First-principles data

Within r2SCAN+rVV10, La4Bi2Sb (I-42d) is found to have a bismuth 6p occupation number per atom of 3.6, a DOS-weighted average of E − E_F over occupied Bi 6p states of -2.48 eV, an antimony 5s occupation number per atom of 1.5, a DOS-weighted average of E − E_F over occupied Sb 5s states of -9.35 eV, an antimony 5p occupation number per atom of 3.6 and a DOS-weighted average of E − E_F over occupied Sb 5p states of -2.62 eV.
Within r2SCAN meta-GGA, La2Al3Ge (P-6m2) is found to have a lanthanum 5d occupation number per atom of 2.2, a DOS-weighted average of E − E_F over occupied La 5d states of -1.64 eV, a lanthanum 4f occupation number per atom of 0.1, a DOS-weighted average of E − E_F over occupied La 4f states of -1.51 eV, an aluminum 3p occupation number per atom of 2.2 and a DOS-weighted average of E − E_F over occupied Al 3p states of -2.26 eV.
Within r2SCAN+rVV10, ordered Cs0.5Rb1.5O (Pn-3m) is found to have a cesium 5p occupation number per atom of 5.9, a cesium 5p band centre (filled states only, valence band top at zero) of -8.34 eV, a rubidium 4p occupation number per atom of 6.0, a rubidium 4p band centre (filled states only, valence band top at zero) of -11.38 eV, an oxygen 2p occupation number per atom of 5.4 and an oxygen 2p band centre (filled states only, valence band top at zero) of -0.43 eV.
Within r2SCAN meta-GGA, La2Pt3SnSi4 (P-4m2) is found to have a lanthanum 5d occupation number per atom of 2.3, a DOS-weighted average of E − E_F over occupied La 5d states of -3.04 eV, a lanthanum 4f occupation number per atom of 0.2, a DOS-weighted average of E − E_F over occupied La 4f states of -2.13 eV, a platinum 5d occupation number per atom of 8.9 and a DOS-weighted average of E − E_F over occupied Pt 5d states of -4.32 eV.